V2O5 in Cc, Er replacing vanadium, Wyckoff site 4a, x = 0, y = 0.13, z = 0; r2SCAN with HSE06 band edges; N_unpaired (excluding 4f, q = +4) 2; N_unpaired (excluding 4f, q = +3) 1; N_unpaired (excluding 4f, q = +2) 0.00; N_unpaired (excluding 4f, q = -2) 0.00
NdOCl in P4/nmm, interstitial Nd; r2SCAN with HSE06 band edges; N_unpaired (excluding 4f, q = +3) 0.00; N_unpaired (excluding 4f, q = +2) 1; N_unpaired (excluding 4f, q = +1) 2; N_unpaired (excluding 4f, q = -2) 1
TmNa2RbF6 in R3, Ho replacing Na, Wyckoff site 3a, x = 0, y = 0, z = 0.22; r2SCAN with HSE06 band edges; N_unpaired (excluding 4f, q = +2) 0.00; N_unpaired (excluding 4f, q = 0) 0.00; N_unpaired (excluding 4f, q = -1) 1
Bi2DyO4I in P4/mmm, Fe replacing Dy; r2SCAN with HSE06 band edges; N_unpaired (excluding 4f, q = 0) 5; N_unpaired (excluding 4f, q = -1) 4
AlGaCu2Se4 in I-42m, Sm replacing Cu; r2SCAN with HSE06 band edges; N_unpaired (excluding 4f, q = +2) 0.00; N_unpaired (excluding 4f, q = +1) 1; N_unpaired (excluding 4f, q = 0) 0.00
In2CaS4 in Cccm, Pm replacing Ca; r2SCAN with HSE06 band edges (remark: further charges may be stable); N_unpaired (excluding 4f, q = +1) 0.00; N_unpaired (excluding 4f, q = 0) 1
TiAl2MgO6 in R3, Gd replacing Mg; r2SCAN with HSE06 band edges (remark: further charges may be stable); N_unpaired (excluding 4f, q = +1) 0.00; N_unpaired (excluding 4f, q = 0) 1
zinc-blende Ge0.5Si0.5, Gd replacing Si; r2SCAN with HSE06 band edges; N_unpaired (excluding 4f, q = +1) 0.00; N_unpaired (excluding 4f, q = 0) 1; N_unpaired (excluding 4f, q = -1) 0.00
InMgYS4 in Imma, Tb replacing Y; r2SCAN with HSE06 band edges; N_unpaired (excluding 4f, q = +1) 1; N_unpaired (excluding 4f, q = 0) 0.00